Simulation summary

Task: estimate the r2SCAN meta-GGA result for YMnAl<sub>2</sub> (space group No. 63).
Answer: plasma frequency 3.62 eV, rms Fermi velocity 4.35 ×10⁵ m/s, resistivity times mean free path 17.8 ×10⁻¹⁶ Ω m², lowest plasma frequency 3.28 eV, highest plasma frequency 4.02 eV and resistivity times mean free path along best axis 13.2 ×10⁻¹⁶ Ω m²

Q: What does r2SCAN meta-GGA give for Y<sub>6</sub>Rh<sub>5</sub>Zn (space group No. 71)?
A: The plasma frequency is 4.33 eV, the rms Fermi velocity is 5.39 ×10⁵ m/s, the resistivity times mean free path is 14.8 ×10⁻¹⁶ Ω m², the lowest plasma frequency is 4.17 eV, the highest plasma frequency is 4.45 eV and the resistivity times mean free path along best axis is 14.4 ×10⁻¹⁶ Ω m².

Q: What does r2SCAN meta-GGA give for Ca<sub>3</sub>Zn<sub>4</sub>Al<sub>2</sub> (space group No. 12)?
A: The plasma frequency is 4.23 eV, the rms Fermi velocity is 5.94 ×10⁵ m/s, the resistivity times mean free path is 17.5 ×10⁻¹⁶ Ω m², the lowest plasma frequency is 3.60 eV, the highest plasma frequency is 4.72 eV and the resistivity times mean free path along best axis is 14.1 ×10⁻¹⁶ Ω m².

Task: estimate the r2SCAN meta-GGA result for Ti<sub>2</sub>Cu<sub>3</sub> (space group No. 129).
Answer: plasma frequency 3.02 eV, rms Fermi velocity 4.00 ×10⁵ m/s, resistivity times mean free path 22.2 ×10⁻¹⁶ Ω m², lowest plasma frequency 1.67 eV, highest plasma frequency 3.50 eV and resistivity times mean free path along best axis 16.5 ×10⁻¹⁶ Ω m²